DFT results

1. WSe₅ (P1, no. 1): r²SCAN+rVV10 density 6.09 g/cm³, energy above competing phases 33 meV/atom, cohesive energy 3.93 eV/atom
2. La₂Pd₃P (Fmmm, no. 69): r2SCAN states at the Fermi level per eV per atom of its element (La 5d) 0.40, states at the Fermi level per eV per atom of its element (La 4f) 0.048, states at the Fermi level per eV per atom of its element (Pd 4d) 0.14, states at the Fermi level per eV per atom of its element (P 3p) 0.25
3. C₄H₄O₄ (P2₁/c, no. 14): r²SCAN+rVV10 mean Bader charge (C) 0.82 e, mean Bader charge (H) 0.40 e, mean Bader charge (O) -1.23 e
4. Hf₂ZnIn (P4/mmm, no. 123): r2SCAN states at Fermi level with spin-orbit coupling 0.70 per eV per atom